CuAl3P2Se2 (P-4m2, #115); HSE06; conventional cell volume 169.6 Å³; number of atoms in the cell 8
YNi3ZnAl (P2/m, #10); r²SCAN; conventional cell volume 87.12 Å³; number of formula units Z 1
B20 osmium monosilicide; GGA-PBE; conventional cell volume (Z = 4) 109.8 Å³
Sr2Ca2Mn2O7 (P2_1/c, #14); PBE+U; conventional cell volume (Z = 2) 365.8 Å³; volume per atom 14.07 Å³